Simulation summary

tin bismuth antimonide (Sn₆Bi₃Sb) [R3m, #160]
functional: r2SCAN+rVV10
total spin moment: 0.00 μB/formula unit

MnCo₂Ni₅ intermetallic [Fmm2, #42]
functional: WC
total spin moment per formula unit: 10.02 μB

Ba2PI [R-3m]
functional: r²SCAN
magnetic moment: 0.00 μB per formula unit

praseodymium magnesium nickel oxide (Pr₂MgNiO₆) [P6₃mc, #186]
functional: r²SCAN
remark: 4f moments left out
total spin moment per formula unit: 0.00 μB

BaGe2P2 [P42mc]
functional: GGA-PBE
magnetic moment: 0.00 μB/formula unit

NiPbBi₂ intermetallic [Pnma, #62]
functional: r²SCAN
total spin moment: 0.00 μB per formula unit

Na₄Mg₄CoBi₃ intermetallic [C2/m, #12]
functional: r²SCAN
net magnetic moment per formula unit: 0.00 μB

SrV(BO₃)₂ [P1̄, #2]
functional: r2SCAN+U
total spin moment: 0.00 μB per formula unit

InSb₃Se₆ [R3m, #160]
functional: r2SCAN+rVV10
magnetic moment: 0.00 μB/formula unit

Er₃Co₂Ga₉ intermetallic [Immm, #71]
functional: r²SCAN
remark: 4f moments left out
total magnetic moment: 0.00 μB/formula unit

PdSeS [P2₁/c, #14]
functional: vdW-DF3-opt2
net magnetic moment: 0.00 μB/formula unit

zinc phosphide (ZnP) [Pbca, #61]
functional: r²SCAN
total magnetic moment: 0.00 μB/formula unit